When Al5PAs2Sb2 (R3m) is calculated with PET-OMat-S (machine-learned potential), the cell volume V (hexagonal axes, 30 atoms) is 765.3 Å³.
When BaPdPO6 (P312) is calculated with rev-vdW-DF2, the volume of the unit cell is 122.1 Å³ and the number of atoms in the cell is 9.
When InAg₂ (Pnma, No. 62) is calculated with MACE-MPA-0 (machine-learned potential), the cell volume is 234.5 Å³ and the number of atoms in the cell is 12.
When TiFe₂O₅ (C2/m, No. 12) is calculated with r²SCAN+U, the unit-cell volume (Z = 8) is 816.0 Å³.
We ran r2SCAN meta-GGA on Ga₄Ag₅Mg₂ (P-1, No. 2) and found that its volume of the conventional unit cell (11 atoms) is 195.5 Å³.
We ran optB88-vdW on Al₂W (Cmcm, No. 63) and found that its cell volume (12 atoms) is 183.7 Å³.
We ran r²SCAN+rVV10 on ordered W₀.₅Mo₀.₅S₂ (P-6m2, No. 187) and found that its unit-cell volume is 118.2 Å³ and its number of atoms in the cell is 6.
We ran GFN1-xTB (tight binding) on SnGeSi₆ (Amm2, No. 38) and found that its unit cell volume is 373.2 Å³ and its number of formula units Z is 2.